Formula  Space group  System  Method  Remark  Result
CuAu2F8 (001)  P21/c  terminated by half a plane of Au2F6 over F  r2SCAN  -  surface energy 0.19 J m⁻²
ZrTiSi2  Amm2  -  SG4  -  theoretical bandgap 0.00 eV
KTl(CN)4  I41/a  -  r2SCAN  -  E_above_hull 493 meV per atom; atomisation energy per atom 4.92 eV/atom; D_calc 2.79 g cm⁻³; ΔE_f with SOC 0.337 eV/atom
Ge/ZnS0.4375Te0.5625 heterojunction, coherently strained to (110)-oriented Ge  -  -  HSE06+SOC  this method failed a lab check: barrier for electrons  CBO (ZnS0.4375Te0.5625 relative to Ge) 0.389 eV
BaSr3Mg4  P4/mmm  -  r2SCAN  -  cell volume per atom 38.1 Å3/atom
C4H10N3O5P  P-1  -  r2SCAN+SOC  -  magnitude of the valence-band spin splitting 0.00 meV; valence-band spin-splitting coefficient α 0.00 eV Å; energy separation of the spin-split conduction bands 0.00 meV; spin-splitting strength α in the conduction band 0.00 eV Å
La2NpHfN4  P2/m  -  r2SCAN  -  formation energy from the elements -1.67 eV/atom
NaMnCl3  R-3  -  r2SCAN  -  frequency of the lowest Γ-point optical mode (negative values denote imaginary frequencies) 87.20 cm⁻¹
CaIn2Ge  P4/mmm  -  r2SCAN  -  unscreened Drude plasma energy 7.90 eV; minimum Drude plasma frequency over polarization directions 7.56 eV; lowest plasmon excitation energy 12.09 eV; localized surface plasmon resonance quality factor −ε_1/ε_2 at 633 nm 1.2; α_s (opaque sample) 21 %; daylight transmission at 10 nm thickness 22 %
anatase TiO2  I41/amd  interstitial Ag  r2SCAN with HSE06 band edges  further charges may be stable  transition level ε(3+/2+) measured from the VBM 1.68 eV; transition level ε(3+/2+) measured down from the CBM 1.96 eV; transition level ε(2+/+) measured from the VBM 1.95 eV; transition level ε(2+/+) measured down from the CBM 1.69 eV
TlHF3  C2/c  -  r2SCAN  -  E_above_hull 47 meV per atom; atomisation energy per atom 3.25 eV/atom; D_calc 6.60 g cm⁻³; ΔE_f with SOC -1.809 eV/atom
Ag2CdSiS2Se2  C2  -1.6% uniaxial strain along [010]  B3LYP  -  theoretical minimum direct band gap 2.140 eV
In2GeS  I-42d  -  r2SCAN+rVV10  -  magnetic moment 0.00 μ_B/atom
CaTaO2N (100)  Pmc21  terminated by CaO over N, from the bulk band edges  r2SCAN  -  surface EA 1.02 eV
Ag2GeTe3  Cc  -  HSE06+SOC  -  intrinsic carrier concentration at 300 K 8.4e+15 cm⁻³; intrinsic carrier concentration at 600 K 5.2e+17 cm⁻³; intrinsic carrier concentration at 900 K 4.1e+18 cm⁻³
Ag5PdAl9  R3  -  PBEsol  -  DOS within ~0.4 eV of E_F 0.277 states/eV per atom; formation energy referenced to the P-3m1 phases of Ag2Al3 and Pd2Al3 -11.88 meV per atom
Zr2Pt2InBi  I-42d  -  r2SCAN  -  E_above_hull 0.0 meV per atom; atomisation energy per atom 5.54 eV/atom; D_calc 11.12 g cm⁻³; ΔE_f with SOC -0.944 eV/atom
HfPt2Ga2  Pmmn  -  r2SCAN  -  total DOS at the Fermi energy calculated with SOC 0.41 per eV per atom
G-phase Sc6Co16Si7  -  -  r2SCAN  without LO-TO splitting  highest optical phonon frequency at Γ 442 cm⁻¹
Co4ZnGa3  R-3m  (11-20) surface, 6.0 Å film  HISS  -  largest local spin magnetic moment μ_spin 1.806 Bohr magnetons
RbNiAsBr6  P312  -  HSE06  -  largest absolute integrated magnetization in any Ni atomic sphere 1.66 Bohr magnetons
BiP5  P21/m  holes  HSE06+SOC  -  peak thermoelectric power factor per relaxation time at 300 K 4.0 ×10¹⁰ W/(m K² s); peak thermoelectric power factor per relaxation time at 600 K 11 ×10¹⁰ W/(m K² s); peak thermoelectric power factor per relaxation time at 900 K 17 ×10¹⁰ W/(m K² s)
P63mc ZnO(10-10) on Cmc21 Si2N2O(110)  -  -  r2SCAN+rVV10 with HSE06 band edges  -  VBO (ZnO relative to Si2N2O) 0.434 eV; CBO (ZnO relative to Si2N2O) -3.70 eV
Ta2Ru5Rh  Pbam  -  r2SCAN  -  minimum Ta–Ru interatomic distance 2.72 Å; minimum Ru–Rh interatomic distance 2.73 Å; d_NN(Ru–Ru) 2.73 Å